First-principles data

Task: estimate the r²SCAN result for D019 AlZr3.
Answer: formation energy -0.3 eV atom⁻¹